Computed values

## Ca₂Pd₃Cu (space group R3̄m, #166)
r2SCAN+rVV10 results
shear modulus: 42 GPa
Young's modulus: 110 GPa

## TiTaN₂ (space group P4/mmm, #123)
DFT-r2SCAN results
shear modulus: 176 GPa
Young's modulus: 448 GPa
Poisson ratio: 0.27
density: 10.6 g/cm³
hydrostatic bulk modulus: 328 GPa
universal anisotropy index: 0.83

## Ba4In3TcO12 (space group Im-3m)
DFT-r2SCAN results
shear modulus: 70 GPa
Young's modulus: 178 GPa

## monoclinic TlGaS2 (space group C2/c)
r2SCAN+rVV10 results
shear modulus: 11.2 GPa
Young's modulus: 30.8 GPa
Poisson ratio: 0.37
density: 5.71 g/cm³
hydrostatic bulk modulus: 39.6 GPa
universal anisotropy index: 3.6
experimental value: density = 5.72 g/cm³ (single crystal, 293 K)

## YTiB4 (space group Pbam)
DFT-r2SCAN results
shear modulus: 176 GPa
Young's modulus: 406 GPa

## Ti₂SnO₆ (space group C2/m, #12)
DFT-r2SCAN results
shear modulus: 79 GPa
Young's modulus: 207 GPa

## C14 FeBe₂
DFT-r2SCAN results
shear modulus: 157 GPa
Young's modulus: 351 GPa
Poisson ratio: 0.12
density: 4.74 g/cm³
hydrostatic bulk modulus: 154 GPa
universal anisotropy index: 0.01
experimental value: density = 4.632 g/cm³ (X-ray density)

## wurtz-kesterite Li₂ZnSnS₄
DFT-r2SCAN results
shear modulus: 20 GPa
Young's modulus: 52 GPa

## CuAl2AsSe2 (space group I-4m2)
r2SCAN+rVV10 results
shear modulus: 34 GPa
Young's modulus: 89 GPa

## marcasite-type OsTe₂
DFT-r2SCAN results
shear modulus: 85.4 GPa
Young's modulus: 210 GPa

## AgAuSe (space group C2/m)
DFT-r2SCAN results
shear modulus: 14 GPa
Young's modulus: 37 GPa

## Cs2La3Y3Ge5Se7 (space group P1)
DFT-r2SCAN results
shear modulus: 18 GPa
Young's modulus: 46 GPa